ZnAlSbSe (space group R3m, No. 160); LDA; volume 25.1 Å³/atom